[r2SCAN with HSE06 band edges] SrBe3O4 (P-62c), interstitial H, in the growth that favours it most: formation energy with Fermi level in mid gap = 1.41 eV
[r2SCAN with HSE06 band edges] NASICON-type RbSn2(PO4)3, hydrogen at an interstitial site, in the growth that favours it most: formation energy with Fermi level in mid gap = 0.70 eV
[r2SCAN+rVV10 with HSE06 band edges] Sb2S3 (diantimony trisulfide) (C2/m), hydrogen at an interstitial site, in the growth that favours it most: formation energy with Fermi level in mid gap = 0.84 eV
[r2SCAN+rVV10 with HSE06 band edges] Er2MgSe4 spinel, erbium-on-magnesium antisite defect, in the growth that favours it most: formation energy with Fermi level in mid gap = -0.15 eV
[r2SCAN+rVV10 with HSE06 band edges] SnGeTe2 (R3m), missing tin atom, in the growth that favours it most (remark: Its formation energy is below zero at every Fermi level, so either the crystal takes up this defect in bulk, or a competing phase that would limit it isn't listed): formation energy with Fermi level in mid gap = -0.51 eV
[r2SCAN+rVV10 with HSE06 band edges] CaAs (P-62m), nitrogen dopant on an arsenic site, site 2e at 0 0 0.29, in the growth that favours it most: formation energy with Fermi level in mid gap = 2.28 eV
[r2SCAN with HSE06 band edges] C40 chromium disilicide (P6222), boron dopant on a silicon site, in the growth that favours it most (remark: further charges may be stable): formation energy with Fermi level in mid gap = 0.95 eV
[r2SCAN with HSE06 band edges] Sr2GaGeN (P21/m), magnesium dopant on a gallium site, in the growth that favours it most (remark: further charges may be stable): formation energy with Fermi level in mid gap = 0.72 eV